Cr$_2$CoGe (space group F$\bar{4}$3m) / DFT-r2SCAN / on-site magnetic moment m_Co 1.12 μB
NiPt5Cu6 (space group Immm) / DFT-r2SCAN / on-site magnetic moment m_Ni 0.87 μB